Calculated properties

Crystal	Symmetry	Case	Functional	Remark	Result
PdNiGe	P4/nmm	Cd substituting for Ge, 1 in 8	r²SCAN	-	density of states within about 0.4 eV of the Fermi level 0.262 states/eV per atom
ThPo₂	P3̄m1	-	r2SCAN+rVV10	-	electron density of states mass 4.7 m_e; effective density of conduction states at 300 K 2.6e+20 per cm³; distance to the next conduction band 0.73 eV; hole mass 0.85 m_e; hole density of states mass 2.6 m_e; effective density of valence states at 300 K 1.1e+20 per cm³
BaPtIn₄	Cmcm	-	r²SCAN	-	nearest neighbours (Pt–In) 2.67 Å; nearest neighbours (In–In) 2.98 Å; nearest neighbours (Ba–In) 3.43 Å
Ac₂N₂Se	C2/c	-	r2SCAN shifted to the HSE06 gap	-	refractive index at long wavelengths 2.67; electronic permittivity 7.15; refractive index at 589 nm 2.90; birefringence at long wavelengths 0.078; birefringence at 589 nm 0.161; onset of direct absorption at 1 per μm 1.78 eV
Mg₃NiAl₃Si₂	P6̄2m	-	r²SCAN	metallic, and in good metals electrons carry most of the heat	bulk over shear modulus 1.64; longitudinal sound speed 7.27 km/s; transverse sound speed 4.22 km/s; mean sound speed 4.68 km/s; Debye temperature 549 K; minimum lattice thermal conductivity 1.4 W/(m K)
PdSiSe3	C2/m	-	r2SCAN+rVV10 and r2SCAN	-	electron Frohlich coupling 0.138; electron polaron binding 5.8 meV; electron polaron mass 0.41 m_e; hole Frohlich coupling 0.229; hole polaron binding 9.7 meV; hole polaron mass 1.1 m_e
RhIrZn₄Ge₂	P6̄m2	-	r²SCAN	-	bulk modulus 145 GPa
molybdic oxide-II	P2₁/m	-	r2SCAN+rVV10 shifted to the HSE06 gap	-	onset of direct absorption at 1 per μm 4.23 eV; computed onset above band gap 0.94 eV; onset of direct absorption at 10 per μm 4.43 eV; direct absorption at 589 nm 0.00 per μm; efficiency of an ideal solar cell 0.5 μm thick by direct absorption 0.0 %
platinum tetrafluoride	I4₁md	-0.75% axial strain in the [110] direction	BEEF-vdW	-	computed smallest direct gap 1.432 eV
KFe₂(PO₄)₂	P2₁/c	-	r2SCAN+U	-	electron density of states mass 32 m_e; effective density of conduction states at 300 K 4.6e+21 per cm³; distance to the next conduction band of its spin 0.00 eV; hole density of states mass 23 m_e; effective density of valence states at 300 K 2.8e+21 per cm³; distance to the next valence band of its spin 0.39 eV
Ta₂MoS₄Te₂	P3m1	-	r2SCAN+D3(BJ)	-	lattice constant a 3.374 Å; lattice constant c 19.90 Å; density 7.121 g/cm³; mean distance to the nearest neighbour 2.553 Å
Cd₂ZnF₆	P3̄m1	-	GGA-PBEsol	-	elastic constant C33 197.9 GPa; elastic constant C44 26.20 GPa; Poisson's ratio (Hill average) 0.399; longitudinal speed of sound in a polycrystal 4.676 km/s; transverse speed of sound in a polycrystal 1.920 km/s; elastic Debye temperature 286.9 K
KCrGeSe₃	P2₁/m	-	r2SCAN+rVV10	-	Curie temperature 90 K; mean field temperature 240 K; Curie Weiss temperature 240 K; magnon bandwidth 63 meV; spin wave stiffness 52 meV Å²; exchange stiffness 0.41 pJ/m
TlPaBr₆	C2/m	-	r2SCAN+rVV10	-	effective density of valence states at 300 K 1.8e+20 per cm³; distance to the next valence band 0.06 eV
KAgAuBr₆	P1	-	r2SCAN+rVV10	-	computed least direct gap 0.85 eV; computed band gap with spin-orbit coupling 0.33 eV
BN	F-43m	C on B's site next to a vacancy of N	HSE06	C_B–v_N can rearrange into a lower defect	metastable transition level above valence band (0/-1) 4.91 eV; metastable transition level below conduction band (0/-1) 0.88 eV